Computed values

We ran r²SCAN+rVV10 on K2Pt2In in P-3m1 and found that its calculated band gap is 0.0 eV. When a film of AgRu on amorphous HfO2 is calculated with r²SCAN with HSE06 band edges (remark: a learned potential made the glass; doubtful), the hole barrier is 3.82 eV.